## aragonite-type praseodymium borate, temperature: 1600
PET-OMat corrected by r2SCAN, by classical dynamics results
mean linear thermal expansion from 300 K to 1600 K in dynamics under a potential corrected by DFT: 16.2 10⁻⁶/K